SrMn(PO4)2 (P-1) by r2SCAN+U -> volume 12.5 Å³/atom
CaAg2Ge2 (I4/mmm), -1% uniaxial strain along [110] by PBEsol -> calculated band gap 0.00 eV
Ba₃Zn₂Bi₄ (#12) by r2SCAN+rVV10 -> interband ε2 (3 eV) 14, interband ε2 (5 eV) 6.9
Rb₃NaTiO₄ (#14) by HSE06 -> calculated least direct gap 4.89 eV, calculated band gap with spin-orbit coupling 4.87 eV